formula & space group & theory & 400–700 nm absorption cross section per volume of a sphere in water in the small-particle limit [μm²/μm³] & 700–1350 nm absorption cross section per volume of a sphere in water in the small-particle limit [μm²/μm³] \\
\hline
Cr$_3$S$_4$ & Fd$\bar{3}$m, No. 227 & r²SCAN & 14 & 4.4 \\
YAgIn$_6$ & Cmmm, No. 65 & r²SCAN & 9.9 & 2.2 \\
Zr$_4$N$_5$ & C2/m, No. 12 & r²SCAN & 7.8 & 11 \\
SmZn$_{12}$ & I4/mmm, No. 139 & r²SCAN & 8.0 & 4.0 \\
ZnGeAs$_2$ & R3m, No. 160 & r²SCAN & 6.3 & 4.8 \\
Mg3Ag4Al & R-3m & r²SCAN & 11 & 5.3 \\
NbRhTe5 & Cmcm & r2SCAN+rVV10 & 13 & 6.1 \\
Ba5PdAu4 & P4/mmm & r²SCAN & 28 & 14 \\
Ti4InBiN2 & P-6m2 & r²SCAN & 17 & 4.6 \\
GeTeSe & Immm, No. 71 & r2SCAN+rVV10 & 7.3 & 6.3 \\
Zr$_5$RuRh$_4$ & P4/mmm, No. 123 & r²SCAN & 16 & 6.7 \\
LaRhSn & P$\bar{6}$2m, No. 189 & r²SCAN & 13 & 5.3 \\
Pd$_{12}$Zn$_3$As & P4/mmm, No. 123 & r²SCAN & 14 & 4.2 \\
CaV$_2$Ir$_2$ & I4/mmm, No. 139 & r²SCAN & 14 & 5.8 \\
Sr$_2$CaAg$_6$ & P6/mmm, No. 191 & r²SCAN & 30 & 8.5 \\
FeNi$_2$PtN & P4/mmm, No. 123 & r²SCAN & 16 & 4.9 \\